Calculations on LaY2Pt4 (space group #71) with DFT-r2SCAN yield a n(La 5d) per atom summed over filled states of 1.9, a La 5d-band center vs. EF (occupied states) of -3.15 eV, a n(La 4f) per atom summed over filled states of 0.2, a La 4f-band center vs. EF (occupied states) of -2.55 eV, a n(Y 4d) per atom summed over filled states of 1.9 and an Y 4d-band center vs. EF (occupied states) of -2.84 eV.

With r2SCAN+rVV10, we obtain for PbSn2Se3 (space group P-3m1) an absorption cross section per unit volume of a small sphere in water from 400 to 700 nm of 7.5 μm²/μm³ and an absorption cross section per unit volume of a small sphere in water from 700 to 1350 nm of 1.8 μm²/μm³.

With DFT-HSE06, we obtain for GaAlAsSb (space group #26) a calculated lowest direct band-gap energy E_dir of 0.858 eV.

With DFT-r2SCAN, we obtain for TaAu4Zn5 (space group #123) a density of states at the Fermi level of 0.28 per eV per atom.

Calculations on LiCa7Ge3H3 (space group #62) with DFT-r2SCAN yield a zz component of the Li electric-field-gradient tensor in its principal axis system of -0.25 ×10²¹ V/m², an EFG asymmetry parameter η at the Li site of 0.65, a Li NQCC (absolute value) of 0.242 MHz and a highest Li NQR frequency of 0.129 MHz.

With optB86b-vdW, we obtain for Ti2Ru2NiCuAl2 (space group #115) a ΔEf of -0.57 eV/atom.

With DFT-r2SCAN, we obtain for TiNiC (space group P-62m) a ΔEf of -0.42 eV/atom.

With HSE06 on a learned potential's paths, we obtain for Zn migration by the vacancy mechanism in CdZnSe2 (space group P-4m2) (charge: 2, path: the easiest) a migration barrier of 1.33 eV.

With rev-vdW-DF2, we obtain for fcc YH2 a unit-cell parameter a of 5.198 angstrom. Experiment gives it a = 5.199 Å (fluorite type).

Calculations on C6O2F4 (space group #14) with DFT-HSE06 yield a calculated Eg (direct) of 2.80 eV.

With DD-RSH-CAM, we obtain for the Zr_i defect in Ca2Zr3O8 (space group #12) a (+4/+3) level relative to the valence band maximum of 4.82 eV, a (+4/+3) level's depth below the conduction band minimum of 2.20 eV, a (+1/0) level relative to the valence band maximum of 5.89 eV and a (+1/0) level's depth below the conduction band minimum of 1.13 eV.

Calculations on YSc2Pd4Al (space group #166) with DFT-r2SCAN yield an ε2 at 3 eV excluding the intraband (Drude) term of 7.2 and an ε2 at 5 eV excluding the intraband (Drude) term of 9.7.